DFT results

formula & symmetry & system & theory & result \\
\hline
hexagonal BaCo$_{2}$Ga$_{3}$Al$_{6}$ & P6/mmm & - & r²SCAN & volume-normalised absorption cross-section of a small spherical particle in water over 400–700 nm 10 μm²/μm³; volume-normalised absorption cross-section of a small spherical particle in water over 700–1350 nm 2.7 μm²/μm³ \\
tetragonal zinc gallium sulfide & P$\bar{4}$2m & Eu incorporated on the Zn sublattice, in the growth that favours it most & r2SCAN with HSE06 band edges & defect formation energy of the +1 charge state for E$_{F}$ at the valence band edge 0.95 eV; defect formation energy of the 0 charge state for E$_{F}$ at the valence band edge 2.01 eV \\
trigonal SrDyIO$_{6}$ & P$\bar{3}$1c & - & r2SCAN shifted to the HSE06 gap & RI at 589 nm (polarization ⊥ c) 1.83; refractive index along the c axis at 589 nm 1.75 \\
In2GaAs3 & I-4m2 & - & r2SCAN+rVV10 & average partial charge on indium by Bader partitioning 0.83 e; average partial charge on gallium by Bader partitioning 0.77 e; average partial charge on arsenic by Bader partitioning -0.81 e \\